Simulation summary

| Crystal | Symmetry | Theory | Result |
|---|---|---|---|
| SrMg2Ag9 | R-3m | r²SCAN | unit cell volume (hexagonal axes, Z = 3) 733.3 Å³ |
| breyite (CaSiO3) | P-1 | r2SCAN+rVV10 | volume of the unit cell (30 atoms) 370.5 Å³ |
| K2H4CoS2O10 | P-1 | PBEsol | unit cell volume 218.8 Å³; number of formula units Z 1 |
| Sc2ZrGa intermetallic | Pmmm | PBEsol | cell volume V (Z = 1) 80.79 Å³; volume per atom 20.20 Å³ |
| lanthanum aluminum silicide (LaAl4Si3) | P-1 | r²SCAN | volume of the unit cell (48 atoms) 1042 Å³ |
| Cu2In2SiGeSe8 | C2 | PET-OMAD-S (machine-learned potential) | conventional cell volume 690.8 Å³; number of formula units Z 2 |
| Na2BiIO6 | Fm-3m | r²SCAN | cell volume (40 atoms) 567.5 Å³ |
| In6Al2Sb5PAs2 | Imm2 | PET-OMAD-S+D3(BJ) (machine-learned potential) | volume of the unit cell (32 atoms) 936.2 Å³; volume per atom 29.26 Å³ |